First-principles data

| crystal | functional | optical dielectric constant | min ω_opt(Γ) [cm⁻¹] | highest phonon frequency at Γ with the non-analytical term correction [cm⁻¹] |
|---|---|---|---|---|
| perite PbBiO2Cl | HSE | 4.91 | 64 | 574 |